Simulation summary

According to PBEsol+U, Ba2TiOS3 in Immm has a cell volume (Z = 2) of 307.7 Å³.
At the PET-MAD-S 1.6+D3(BJ) (machine-learned potential) level, Fr2NaAsBr6 in Fm-3m, No. 225 shows a cell volume of 1330 Å³ and a number of atoms in the cell of 40.